Sc3CuAu2In3 (P-62m, No. 189) was studied in r²SCAN, where its total spin moment per formula unit equals 0.00 μB. ditantalum nitride (Ta2N) (Pnnm, No. 58) was studied in PBE, where its net moment per formula unit equals 0.00 μB. Zr2Be17 (R-3m, No. 166) was studied in r²SCAN, where its magnetic moment per formula unit equals 0.00 μB. Within SCAN+rVV10, Fe5Pb (Cmmm) (remark: another spin order may be lower) is found to have a magnetic moment of 13.77 μB/formula unit.